DFT results

Calculations on Zn₅CdS₄Te₂ (Cm) with r²SCAN yield a unit cell volume (24 atoms) of 556.0 Å³ and a volume per atom of 23.17 Å³.

With PET-MAD-S 1.6 (machine-learned potential), we obtain for ordered In₀.₂₅Al₀.₇₅As₀.₂₅P₀.₇₅ (Amm2) a unit cell volume (16 atoms) of 357.4 Å³.

Calculations on Ta₂Si (P3̄m1) with GGA-PBEsol yield a unit cell volume (Z = 1) of 51.47 Å³.

Calculations on tetragonal Mo5Si3 (I4/mcm) with r²SCAN yield a unit cell volume of 455.0 Å³, a number of formula units Z of 4 and a volume per atom of 14.22 Å³.

Calculations on PdNi₆ (R3̄) with MEAM (force field) yield a unit cell volume (hexagonal axes) of 243.1 Å³ and a number of atoms in the cell of 21.

Calculations on ordered Sn₀.₅Si₀.₅O₂ (P2₁/c) with rigid-ion Morse (force field) yield a unit cell volume of 120.8 Å³ and a number of atoms in the cell of 12.

Calculations on Pb₂ScPaO₆ (C2/m) with r²SCAN yield a unit cell volume (Z = 2) of 298.0 Å³.

Calculations on NaSr₂GdTe₄ (Cmmm) with r²SCAN yield a unit cell volume of 567.2 Å³ and a number of formula units Z of 2.

With r²SCAN, we obtain for Ti₂RuAl (P4/mmm) a unit cell volume (4 atoms) of 60.56 Å³.

With HSE, we obtain for CsNa₂TaS₄ (I4̄2m) a unit cell volume of 480.3 Å³, a number of formula units Z of 2 and a volume per atom of 30.02 Å³.

Calculations on KCo₄Sb₁₂ (Im3̄) with GGA-PBEsol yield a unit cell volume of 744.9 Å³ and a number of atoms in the cell of 34.

Calculations on GaLuO₃ (R3m) with GGA-PBEsol yield a unit cell volume (hexagonal axes, 15 atoms) of 190.0 Å³ and a volume per atom of 12.67 Å³.

Calculations on ZrNbCu₂Sn₄ (Cm) with GGA-PBEsol yield a unit cell volume of 905.8 Å³ and a number of formula units Z of 6.

Calculations on MgIn₂GeO₆ (P6̄m2) with GGA-PBE yield a unit cell volume of 125.4 Å³ and a number of atoms in the cell of 10.

With r2SCAN+rVV10, we obtain for CO₂ (Cmce) (remark: doubtful) a unit cell volume (12 atoms) of 161.6 Å³.

With GGA-PBEsol, we obtain for TaVWMo (Cmmm) a unit cell volume of 245.4 Å³ and a number of formula units Z of 4.

With LAK, we obtain for HfAu₂ (I4/mmm) a unit cell volume (6 atoms) of 114.8 Å³.

With TM, we obtain for TiCr2 (Fd-3m) a unit cell volume of 313.9 Å³ and a number of atoms in the cell of 24.

Calculations on ordered Al₀.₅Ga₀.₅ (Cmcm) with r²SCAN yield a unit cell volume of 145.5 Å³ and a number of atoms in the cell of 8.

Calculations on Mn₆PtAl₂ (P6̄2m) with GGA-PBEsol (remark: doubtful) yield a unit cell volume of 105.7 Å³ and a number of formula units Z of 1.

Calculations on NaLa₂Ni₂N₃ (I4/mmm) with GGA-PBE yield a unit cell volume of 265.1 Å³ and a number of atoms in the cell of 16.

Calculations on Zr₆N₇ (R3) with r²SCAN yield a unit cell volume (hexagonal axes) of 463.3 Å³ and a number of formula units Z of 3.

Calculations on β-Er₂Si₂O₇ with HSE yield a unit cell volume of 280.5 Å³ and a number of formula units Z of 2.

With r2SCANh, we obtain for FeGe2 (I4/mcm) a unit cell volume (12 atoms) of 174.8 Å³.

Calculations on Li₁₀GeP₂S₁₂ (P4₂mc) with HSE yield a unit cell volume of 968.0 Å³, a number of formula units Z of 2 and a volume per atom of 19.36 Å³.

With CHGNet 0.3.0 (machine-learned potential), we obtain for PtPdNi₂Si₄ (Pm) a unit cell volume of 109.3 Å³, a number of atoms in the cell of 8 and a volume per atom of 13.66 Å³.

Calculations on Ba₃Zn₃As₂TeO₁₄ (P321) with GGA-PBE yield a unit cell volume of 361.9 Å³ and a number of atoms in the cell of 23.

Calculations on W₂Si₃O₁₂ (P2₁3) with r²SCAN yield a unit cell volume of 996.2 Å³, a number of atoms in the cell of 68 and a volume per atom of 14.65 Å³.

With r2SCAN+SOC, we obtain for ZrAu₆Al (P4/mmm) a unit cell volume of 140.9 Å³ and a number of formula units Z of 1.

Calculations on ordered Cd₂MnS₁.₅Se₁.₅ (P3m1) with GGA-PBEsol yield a unit cell volume of 300.9 Å³ and a number of atoms in the cell of 12.

With r²SCAN, we obtain for TiP-type HfAs a unit cell volume of 158.1 Å³ and a number of atoms in the cell of 8.

With GGA-PBEsol, we obtain for Cd5S2SeTe2 (I4mm) a unit cell volume of 495.7 Å³ and a number of formula units Z of 2.